When MnGaSe<sub>2</sub>I in P2/m is calculated with PET-OMat-S (machine-learned potential), the unit cell volume (5 atoms) is 140.2 Å³ and the volume per atom is 28.04 Å³.

When V<sub>3</sub>CoP<sub>4</sub>O<sub>16</sub> in Pm is calculated with PBE+U, the unit cell volume is 288.0 Å³ and the number of formula units Z is 1.

We ran HSE06 on KAgZn3O4 in Cm and found that its unit cell volume (18 atoms) is 247.1 Å³.

When Zr<sub>3</sub>Pt<sub>2</sub>S<sub>7</sub>Se<sub>3</sub> in P3m1 is calculated with HSE06+D3, the conventional cell volume is 330.8 Å³, the number of atoms in the cell is 15 and the volume per atom is 22.05 Å³.